DFT results

[r2SCAN+rVV10] Zr₅Ge₃(101̄0)/LaPt₂(110) interface: work of separation W_sep = 4.04 J/m2, shortest film–substrate distance = 2.48 angstrom, ΔΦ (film relative to the substrate) = 0.47 eV
[r2SCAN+rVV10] InS (Immm): electric field gradient Vzz at In = -16.9 ×10²¹ V/m², asymmetry parameter η of the In EFG tensor = 0.85, In quadrupolar coupling magnitude = 315 MHz, frequency of the uppermost In NQR line = 49.3 MHz, electric field gradient Vzz at S = -3.32 ×10²¹ V/m², asymmetry parameter η of the S EFG tensor = 0.41
[r2SCAN+U] TaNiO₄ (P2/c): energy above the ground-state hull = 100 meV atom⁻¹, density = 8.10 g cm⁻³, ΔHf (incl. SOC) = -2.203 eV per atom
[r2SCAN with HSE06 band edges] monoclinic HfO₂ (P2₁/c), Gd_Hf center: ZPL position for electron capture by a center of charge 0 = 4.95 eV, relaxation energy for electron capture in charge state 0 = 1.04 eV, average phonon energy for electron capture in charge state 0 = 49 meV, lower limit of the Huang-Rhys parameter for electron capture at q = 0 = 21.3, classical barrier for nonradiative electron capture in the 0 charge state = 3.70 eV, emission peak energy for radiative electron capture in charge state 0 = 3.92 eV
[HSE06+SOC] Cu₂CaF₈ (I422), mobile holes (h⁺) (remark: The holes are so heavy that they may hop rather than move in bands, which the calculation assumes): thermopower at 300 K for a doping level of 1e+18 cm⁻³ = 755 μV/K, thermopower at 300 K for a doping level of 1e+19 cm⁻³ = 557 μV/K, thermopower at 300 K for a doping level of 1e+20 cm⁻³ = 361 μV/K
[r2SCAN+rVV10] CuNiCa₂ (R3m): real part of the relative permittivity at 633 nm = -3.4, imaginary part of the dielectric function at 633 nm = 9.1
[r2SCAN] crystalline Ru in contact with ZrO₂, with 2 interfacial O atoms per nm² (remark: a learned potential made the glass; this method failed its lab check): EWF = 4.715 eV
[r2SCAN] Ta₂Ge (112) surface (Pnma): surface energy per unit area = 2.19 J/m2
[SevenNet-l3i5 (machine-learned potential)] B1 InN, -2.4% biaxial strain in the (001) plane, other dimensions held: strain-induced change in total energy = 18.56 meV atom⁻¹, half-trace of the in-plane stress tensor (compression negative) = -10.22 GPa
[r2SCAN] PdNi₄Ti (F4̄3m) (remark: metallic, and in good metals electrons carry most of the heat): bulk modulus divided by modulus of rigidity = 2.05, longitudinal sound velocity vL = 6.18 km/s, S-wave velocity VS = 3.36 km/s, mean sound speed = 3.75 km/s, Debye characteristic temperature = 488 K, κ_min = 1.4 W/(m K)
[r2SCAN+rVV10] Eu₃AsSe₂ (Immm): arsenic site moment = -0.18 μ_B, selenium site moment = -0.09 μ_B
[SevenNet-l3i5 (machine-learned potential)] MgSc₂Se₄ (R3m): Voigt–Reuss–Hill shear modulus = 14.99 GPa, Hill-averaged Young's modulus = 40.98 GPa, C11 = 74.13 GPa, C12 = 53.24 GPa, C13 = 33.43 GPa, C33 = 75.03 GPa
[r2SCAN+rVV10] CrMnRb₂S₄ (Fddd): conduction-band density-of-states effective mass = 18 m_e, effective density of states in the conduction band at 300 K = 1.9e+21 per cm³, separation between the lowest conduction band and the next one of the same spin = 0.00 eV, effective mass of a hole (m*h) = 3.0 m_e, density-of-states mass md* for holes = 2.7 m_e, Nv at 300 K = 1.1e+20 per cm³
[r2SCAN+rVV10] UBi₃Rb₃S₈ (R3̄m): average volume per atom = 30.0 Å3/atom
[r2SCAN with HSE06 band edges] InTa(PO4)2(SO4) (Cc), Cl on O's site, site 4a at 0.44 0.45 0.36: (0/+) defect level above the top of the valence band = 3.74 eV, (0/+) defect level below the bottom of the conduction band = 1.30 eV
[SG4] CuRh₉Ti₂ (P4/mmm), neutral V_Rh center (site 1 of 4), 48-atom cell, from the pure elements (remark: doubtful: it includes the strain energy of another functional's geometry): formation enthalpy = 2.34 eV
[r2SCAN+rVV10] ordered SnTe₀.₈S₀.₂ (I4/mmm): E_form = -0.28 eV per atom
[r2SCAN+rVV10 and r2SCAN] Ga₇Te₁₀ (R32): strongest infrared line wavenumber = 174 cm-1, IIR of the strongest band = 474 km/mol, infrared intensity sum = 2478 km/mol, ωLO,max = 246 cm-1
[r2SCAN0] ZnBa₂Si₂O₇ (C2/c): E_form = -3.06 eV per atom
[r2SCAN+rVV10 shifted to the HSE06 gap] NbCs₂Cl₄F₂ (I4/mmm): calculated energy difference ΔE (absorption onset minus band gap) = 0.60 eV, threshold energy for direct absorption of 10 per micrometer = 3.21 eV, 589 nm absorption coefficient due to k-conserving transitions = 0.00 per μm, limiting efficiency of a 0.5-micrometre-thick solar cell based on the direct absorption spectrum = 0.9 %
[r2SCAN+rVV10] MgRhBi (Pnma): average volume per atom = 20.8 Å3/atom
[r2SCAN+rVV10] Bi₄SnLa₈Te₃ (R3̄m): minimum La–Sn interatomic distance = 3.24 angstrom, minimum La–Bi interatomic distance = 3.26 angstrom, minimum La–Te interatomic distance = 3.29 angstrom
[r2SCAN+rVV10] Zn₂SnO₄(010) [spinel (110)]/As₂Se₃(010) interface: work of separation W_sep = 0.67 J/m2, shortest film–substrate distance = 1.83 angstrom, interface dipole (ID) = -0.21 eV
[SevenNet-0 (machine-learned potential)] Hf₂Pb₃O₇ (I4/mmm): E_form = -2.30 eV per atom
[r2SCAN with HSE06 band edges] GaInAg₂O₄ (P3̄m1), Ga_In center, in equilibrium with the phases into which the crystal would decompose (remark: Its formation energy is below zero at every Fermi level, so either the crystal takes up this defect in bulk, or a competing phase that would limit it isn't listed): E_f(q = 0, EF = E_VBM) = -0.41 eV
[HSE06] CuLa₂BaO₅ (I4/mcm): calculated E_gap = 2.60 eV
[r2SCAN] HfCa₆S₈ (Fm3̄m), at 300 K: κL = 5.5 W/(m K), phonon thermal conductivity of the isotopically pure crystal = 5.5 W/(m K), polycrystalline lattice thermal conductivity (100 nm grain size) = 3.6 W/(m K), lattice contribution to the thermal diffusivity = 3.5 mm²/s, CV/V = 1.58 MJ/(m³ K), anharmonic phonon linewidth as a percentage of phonon frequency (weighted by heat capacity) = 0.96
[PBEsol+DMFT] PbSnFe (Ima2): long-time d-shell moment in the paramagnet (maximum over sites) = 1.566 μ_B, maximum short-time (τ = 0) d-shell moment = 2.199 μ_B, mass enhancement m*/m = 4.159
[r2SCAN+rVV10 with dielectric-dependent hybrid r2SCAN band edges] InGaP₂(112) [zincblende (110)]/MgGeAs₂(110) heterostructure (remark: not checked against measurements): valence band step from the substrate to the film = 0.00 eV, conduction band step from the substrate to the film = 0.22 eV
[r2SCAN] Ga₇V₆ (Cm): saturation magnetization = 0.041 T, spin polarisation P(EF) = -15 %
[r2SCAN+rVV10] ScFeGeSe₅ (Pmn2₁): density = 4.84 g cm⁻³, signed distance to the hull of all other phases (positive above) = 63 meV atom⁻¹, cohesive energy of the solid = 4.12 eV per atom
[r2SCAN] La2Hf2O7 (P21): E_form = -3.81 eV per atom